DFT results

Calculations on Sr2ZnPtO6 (P2_1/c, monoclinic) with r2SCAN yield a states at the Fermi level per eV per atom of its element (Sr 4d) of 0.065, a states at the Fermi level per eV per atom of its element (Zn 3d) of 0.046, a states at the Fermi level per eV per atom of its element (Pt 5d) of 1.22 and a states at the Fermi level per eV per atom of its element (O 2p) of 0.38.
Calculations on La2MnPt4Sn3 (P-4m2, tetragonal) with r2SCAN yield a states at the Fermi level per eV per atom of its element (La 5d) of 0.74, a states at the Fermi level per eV per atom of its element (La 4f) of 0.080, a states at the Fermi level per eV per atom of its element (Mn 3d) of 0.28, a states at the Fermi level per eV per atom of its element (Pt 5d) of 0.25, a states at the Fermi level per eV per atom of its element (Sn 5s) of 0.033 and a states at the Fermi level per eV per atom of its element (Sn 5p) of 0.40.
Calculations on Nb4GeB2P (P-6m2) with r2SCAN yield a states at the Fermi level per eV per atom of its element (Nb 4d) of 0.60, a states at the Fermi level per eV per atom of its element (Ge 4s) of 0.015, a states at the Fermi level per eV per atom of its element (Ge 4p) of 0.36, a states at the Fermi level per eV per atom of its element (B 2p) of 0.074 and a states at the Fermi level per eV per atom of its element (P 3p) of 0.072.
Calculations on Ba2Pd6GaGe (C2/m) with r2SCAN yield a states at the Fermi level per eV per atom of its element (Ba 5d) of 0.22, a states at the Fermi level per eV per atom of its element (Pd 4d) of 0.19, a states at the Fermi level per eV per atom of its element (Ga 4s) of 0.032, a states at the Fermi level per eV per atom of its element (Ga 4p) of 0.48, a states at the Fermi level per eV per atom of its element (Ge 4s) of 0.029 and a states at the Fermi level per eV per atom of its element (Ge 4p) of 0.74.
Calculations on Hf2CoNi6 (C2/m, monoclinic) with r2SCAN yield a states at the Fermi level per eV per atom of its element (Hf 5d) of 0.59, a states at the Fermi level per eV per atom of its element (Co 3d) of 1.11 and a states at the Fermi level per eV per atom of its element (Ni 3d) of 0.64.
With r2SCAN, we obtain for CaY12Ni6 (Im-3, cubic) a states at the Fermi level per eV per atom of its element (Ca 3d) of 0.29, a states at the Fermi level per eV per atom of its element (Y 4d) of 1.03 and a states at the Fermi level per eV per atom of its element (Ni 3d) of 0.34.
Calculations on BaAuAl6 (P4/mmm, tetragonal) with r2SCAN yield a states at the Fermi level per eV per atom of its element (Ba 5d) of 0.25, a states at the Fermi level per eV per atom of its element (Au 5d) of 0.032 and a states at the Fermi level per eV per atom of its element (Al 3p) of 0.21.
With r2SCAN, we obtain for Y5NiIr4 (P4/mmm, tetragonal) a states at the Fermi level per eV per atom of its element (Y 4d) of 0.27, a states at the Fermi level per eV per atom of its element (Ni 3d) of 0.54 and a states at the Fermi level per eV per atom of its element (Ir 5d) of 0.41.
With r2SCAN, we obtain for Ti2MnRh3 (Cmmm) a states at the Fermi level per eV per atom of its element (Ti 3d) of 0.65, a states at the Fermi level per eV per atom of its element (Mn 3d) of 0.22 and a states at the Fermi level per eV per atom of its element (Rh 4d) of 0.32.
With r2SCAN, we obtain for Sr2Au3SnGe4 (P-4m2, tetragonal) a states at the Fermi level per eV per atom of its element (Sr 4d) of 0.23, a states at the Fermi level per eV per atom of its element (Au 5d) of 0.11, a states at the Fermi level per eV per atom of its element (Sn 5s) of 0.065, a states at the Fermi level per eV per atom of its element (Sn 5p) of 0.20, a states at the Fermi level per eV per atom of its element (Ge 4s) of 0.042 and a states at the Fermi level per eV per atom of its element (Ge 4p) of 0.38.
Calculations on ordered Sr0.5Ca0.5PdGa2 (Amm2, orthorhombic) with r2SCAN yield a states at the Fermi level per eV per atom of its element (Sr 4d) of 0.39, a states at the Fermi level per eV per atom of its element (Ca 3d) of 0.33, a states at the Fermi level per eV per atom of its element (Pd 4d) of 0.18, a states at the Fermi level per eV per atom of its element (Ga 4s) of 0.071 and a states at the Fermi level per eV per atom of its element (Ga 4p) of 0.47.
With r2SCAN, we obtain for Ba3In2OsO9 (Immm, orthorhombic) a states at the Fermi level per eV per atom of its element (Ba 5d) of 0.058, a states at the Fermi level per eV per atom of its element (In 5s) of 0.001, a states at the Fermi level per eV per atom of its element (In 5p) of 0.014, a states at the Fermi level per eV per atom of its element (Os 5d) of 2.27 and a states at the Fermi level per eV per atom of its element (O 2p) of 0.28.
With r2SCAN, we obtain for ErAu (Cmcm, orthorhombic) a states at the Fermi level per eV per atom of its element (Er 5d) of 0.88 and a states at the Fermi level per eV per atom of its element (Au 5d) of 0.041.
With r2SCAN, we obtain for CaAg5In7 (Imm2, orthorhombic) a states at the Fermi level per eV per atom of its element (Ca 3d) of 0.33, a states at the Fermi level per eV per atom of its element (Ag 4d) of 0.045, a states at the Fermi level per eV per atom of its element (In 5s) of 0.11 and a states at the Fermi level per eV per atom of its element (In 5p) of 0.29.
With r2SCAN, we obtain for NiGa4Al (I4/mcm, tetragonal) a states at the Fermi level per eV per atom of its element (Ni 3d) of 0.19, a states at the Fermi level per eV per atom of its element (Ga 4s) of 0.058, a states at the Fermi level per eV per atom of its element (Ga 4p) of 0.11 and a states at the Fermi level per eV per atom of its element (Al 3p) of 0.10.
With r2SCAN, we obtain for Mg2ZnGa (P4/mmm, tetragonal) a states at the Fermi level per eV per atom of its element (Zn 3d) of 0.005, a states at the Fermi level per eV per atom of its element (Ga 4s) of 0.089 and a states at the Fermi level per eV per atom of its element (Ga 4p) of 0.46.
With r2SCAN, we obtain for Cr5P3 (P63/mcm) a states at the Fermi level per eV per atom of its element (Cr 3d) of 0.87 and a states at the Fermi level per eV per atom of its element (P 3p) of 0.094.
With r2SCAN, we obtain for Zr3GeAs2 (Immm, orthorhombic) a states at the Fermi level per eV per atom of its element (Zr 4d) of 0.73, a states at the Fermi level per eV per atom of its element (Ge 4s) of 0.009, a states at the Fermi level per eV per atom of its element (Ge 4p) of 0.15, a states at the Fermi level per eV per atom of its element (As 4s) of 0.009 and a states at the Fermi level per eV per atom of its element (As 4p) of 0.13.
With r2SCAN, we obtain for Fe6CoRh (Cmmm) a states at the Fermi level per eV per atom of its element (Fe 3d) of 0.26, a states at the Fermi level per eV per atom of its element (Co 3d) of 0.17 and a states at the Fermi level per eV per atom of its element (Rh 4d) of 0.20.
With r2SCAN, we obtain for Y4AuS3 (Cmmm) a states at the Fermi level per eV per atom of its element (Y 4d) of 0.86, a states at the Fermi level per eV per atom of its element (Au 5d) of 0.071 and a states at the Fermi level per eV per atom of its element (S 3p) of 0.097.
With r2SCAN, we obtain for MgMnCu4In2 (P4/mmm, tetragonal) a states at the Fermi level per eV per atom of its element (Mn 3d) of 0.39, a states at the Fermi level per eV per atom of its element (Cu 3d) of 0.065, a states at the Fermi level per eV per atom of its element (In 5s) of 0.048 and a states at the Fermi level per eV per atom of its element (In 5p) of 0.37.
With r2SCAN, we obtain for La2Pd4AgGa3 (P-4m2) a states at the Fermi level per eV per atom of its element (La 5d) of 0.74, a states at the Fermi level per eV per atom of its element (La 4f) of 0.10, a states at the Fermi level per eV per atom of its element (Pd 4d) of 0.27, a states at the Fermi level per eV per atom of its element (Ag 4d) of 0.056, a states at the Fermi level per eV per atom of its element (Ga 4s) of 0.076 and a states at the Fermi level per eV per atom of its element (Ga 4p) of 0.63.
Calculations on BaPtGa (P2_13, cubic) with r2SCAN yield a states at the Fermi level per eV per atom of its element (Ba 5d) of 0.59, a states at the Fermi level per eV per atom of its element (Pt 5d) of 0.24, a states at the Fermi level per eV per atom of its element (Ga 4s) of 0.049 and a states at the Fermi level per eV per atom of its element (Ga 4p) of 0.78.
With r2SCAN, we obtain for Y2Fe3Ni (R-3m, rhombohedral) a states at the Fermi level per eV per atom of its element (Y 4d) of 0.40, a states at the Fermi level per eV per atom of its element (Fe 3d) of 0.75 and a states at the Fermi level per eV per atom of its element (Ni 3d) of 0.49.